{"compound": "InZn", "space_group": "#141", "method": "SOGGA", "density of states within about 0.2 eV of the Fermi energy [states/eV per atom]": 0.337, "average Fermi velocity [10⁵ m/s]": 15.80}
{"compound": "Au4SnSb", "space_group": "P4/mmm", "method": "MS-PBEl", "density of states within about 0.2 eV of the Fermi energy [states/eV per atom]": 0.303}
{"compound": "Fe4Pt5Ni", "space_group": "#123", "system": "pressure: 1.5 GPa", "method": "PBEsol", "density of states within about 0.2 eV of the Fermi energy [states/eV per atom]": 0.887, "spin polarization near the Fermi level [%]": -27.88, "highest spin magnetic moment among all atomic sites [Bohr magnetons]": 2.838}
{"compound": "SrIr2In2", "space_group": "I4/mmm", "method": "BEEF-vdW", "density of states within about 0.2 eV of the Fermi energy [states/eV per atom]": 0.481, "G_VRH [GPa]": 28.28, "Hill Young's modulus EH [GPa]": 76.63, "c11 [GPa]": 124.4, "c12 [GPa]": 51.48, "c13 [GPa]": 77.24}
{"compound": "LiHf2Ti", "space_group": "P4/mmm", "method": "HSE06", "density of states within about 0.2 eV of the Fermi energy [states/eV per atom]": 0.539, "average Fermi velocity [10⁵ m/s]": 3.187, "G_VRH [GPa]": 44.74, "Hill Young's modulus EH [GPa]": 107.8, "c11 [GPa]": 159.4, "c12 [GPa]": 9.65}
{"compound": "CrPt4Au3", "space_group": "#139", "method": "BEEF-vdW", "density of states within about 0.2 eV of the Fermi energy [states/eV per atom]": 0.694, "spin polarization near the Fermi level [%]": 25.33, "highest spin magnetic moment among all atomic sites [Bohr magnetons]": 2.899}
{"compound": "NbAu4", "space_group": "#87", "system": "(100) face, 9.6 Å slab", "method": "MS-PBEl", "density of states within about 0.2 eV of the Fermi energy [states/eV per atom]": 0.613}
{"compound": "HfVS3Te", "space_group": "#156", "system": "+3% biaxial strain parallel to (0001)", "method": "TM", "density of states within about 0.2 eV of the Fermi energy [states/eV per atom]": 0.404, "spin polarization near the Fermi level [%]": 79.91, "highest spin magnetic moment among all atomic sites [Bohr magnetons]": 1.362}
{"compound": "W3Co2Al3", "space_group": "#189", "method": "optB88-vdW", "density of states within about 0.2 eV of the Fermi energy [states/eV per atom]": 0.695}
{"compound": "TaRh2Al5", "space_group": "I4/mmm", "system": "at 6 GPa", "method": "rev-vdW-DF2", "density of states within about 0.2 eV of the Fermi energy [states/eV per atom]": 0.161}
{"compound": "Ba2Sb", "space_group": "#225", "system": "at the lattice parameters of Ba2As", "method": "r²SCAN", "density of states within about 0.2 eV of the Fermi energy [states/eV per atom]": 0.640, "average Fermi velocity [10⁵ m/s]": 3.824}
{"compound": "LaRhIn2", "space_group": "#63", "system": "(001) face, 15.8 Å slab", "method": "r2SCAN+SOC", "density of states within about 0.2 eV of the Fermi energy [states/eV per atom]": 0.522}
{"compound": "AgCu2Sn4", "space_group": "#166", "method": "r²SCAN", "density of states within about 0.2 eV of the Fermi energy [states/eV per atom]": 0.383}
{"compound": "HfFePd6", "space_group": "#123", "system": "-1.6% biaxial strain parallel to (001)", "method": "rMS-RPBEl", "density of states within about 0.2 eV of the Fermi energy [states/eV per atom]": 0.458, "spin polarization near the Fermi level [%]": -13.49, "highest spin magnetic moment among all atomic sites [Bohr magnetons]": 3.481}
{"compound": "RuGe2", "space_group": "#123", "method": "r²SCAN", "density of states within about 0.2 eV of the Fermi energy [states/eV per atom]": 0.220, "average Fermi velocity [10⁵ m/s]": 3.273, "G_VRH [GPa]": 75.91, "Hill Young's modulus EH [GPa]": 194.0, "c11 [GPa]": 273.1, "c12 [GPa]": 71.15}
{"compound": "Ba2Cd3AuGe4", "space_group": "#21", "method": "LDA", "density of states within about 0.2 eV of the Fermi energy [states/eV per atom]": 0.194}